Q: What does PET-OMAD-S (machine-learned potential) give for ordered KI$_{0.25}$Cl$_{0.75}$ in Pm$\bar{3}$m?
A: The directionally averaged linear coefficient of thermal expansion (CTE) at 300 K is 48.07 ×10⁻⁶ K⁻¹, the thermodynamic Grüneisen parameter γ$_{th}$ at 300 K is 1.941, the molar heat capacity at constant pressure and 300 K is 53.06 J/(mol K) and the entropy (298.15 K) is 95.12 J/(mol K).